Computed values

| Compound | Symmetry | Functional | Remark | Formation energy per atom [eV per atom] | observed |
|---|---|---|---|---|---|
| Li3PS4 | I-42m | HSE06+D3 | - | -1.08 | - |
| ReNbTaB4 | Imm2 | r2SCAN meta-GGA | - | -0.43 | - |
| ordered TiSi0.5Ge1.5 | P3m1 | r2SCAN meta-GGA | - | 0.30 | - |
| ordered Ga0.625Al0.375Sb0.25As0.75 | Amm2 | TM | doubtful: it includes the strain energy of another functional's geometry | -0.25 | - |
| La2Te | Cmcm | r2SCAN+rVV10 | - | -1.20 | - |
| AlW2V | Ama2 | r2SCAN meta-GGA | - | -0.16 | - |
| Ba2SiO4 | Pnma | r2SCAN meta-GGA | - | -3.16 | formation enthalpy = -2287.8 kJ/mol (298 K) |
| AuRbI3 | C2/m | r2SCAN+rVV10 | - | -0.75 | - |